Calculated properties

When YScCoRu (F-43m) is calculated with r2SCAN, the heat of formation is -0.28 eV atom⁻¹. We ran LDA on Ba2CaSb2 (P-3m1) and found that its heat of formation is -1.00 eV atom⁻¹. When NaScS2 (P63/mmc) is calculated with PBEsol, the heat of formation is -1.77 eV atom⁻¹. When WMo3 (R-3m) is calculated with r2SCAN, the heat of formation is 0.00 eV atom⁻¹. When Tl3CaMn2Cl9 (P-3m1) is calculated with r2SCAN+U+rVV10, the heat of formation is -1.66 eV atom⁻¹. We ran r2SCAN on VRhPt (C2/m) and found that its heat of formation is -0.52 eV atom⁻¹. When Ti2Co2AlSi (P21/m) is calculated with r2SCAN, the heat of formation is -0.54 eV atom⁻¹. We ran r2SCAN on Cu6CoO8 (Fm-3m) and found that its heat of formation is -0.77 eV atom⁻¹. When ordered In0.4Ga0.6Sb (I-4m2) is calculated with r2SCAN, the heat of formation is -0.22 eV atom⁻¹. When Sr3Y4O9 (R3) is calculated with HSE06, the heat of formation is -3.32 eV atom⁻¹. When HfTiRhAu3 (P4mm) is calculated with r2SCAN-L, the heat of formation is -0.56 eV atom⁻¹. We ran r2SCAN on GdY3(PO4)4 (Cm) and found that its heat of formation is -3.29 eV atom⁻¹.